Simulation summary

formula & space group & system & functional & remark & conduction-band effective mass [m0] \\
\hline
PdS2Br6 & P-1 & at 8 GPa & GLLB-SC & - & 0.40 \\
V4Rh4Ga2BiSb & I-4 & - & r²SCAN+rVV10 & doubtful & 0.44 \\
Cs2NaAl3F12 & R-3m & - & r2SCAN meta-GGA & - & 0.50 \\
Dy2(SO3)2(SO4)·2H2O & C2/c & - & r2SCAN meta-GGA & - & 2.70 \\
NH4V(HPO3)2 & Cmc21 & - & r²SCAN+U+rVV10 & - & 19.00 \\
Al3PAsSb & Cm & - & HLE17 & doubtful & 0.43 \\
Na2H2Te & C2/c & - & r2SCAN meta-GGA & - & 0.36 \\
Na2InGaSe4 & I-42m & - & r²SCAN+D3(BJ)-ATM+SOC & - & 0.19 \\
Tb4Si3S12 & P21/c & - & r2SCAN meta-GGA & - & 2.80 \\
Au2BrI & P42cm & two-dimensional (2D) nanosheet, 1 monolayer & r²SCAN+D3(BJ) & - & 1.34 \\
Ga4N3F3 & Cm & - & WC & - & 0.16 \\
SrYAgS3 & C2/m & - & r2SCAN meta-GGA & - & 0.46 \\
K5SbO4F2 & Amm2 & - & r2SCAN meta-GGA & - & 0.63 \\
C14H26N4O10 & P-1 & - & r²SCAN+rVV10 & - & 43.00 \\
InSbS2 & C2/m & - & r2SCAN meta-GGA & - & 0.18 \\
Rb2CaCdF6 & Fm-3m & - & r²SCAN+D3(BJ) & - & 0.54 \\